First-principles data

We ran RPBE on the (110) surface of B2 LuZn (Pm-3m) and found that its adsorption energy of N by RPBE is -1.45 eV.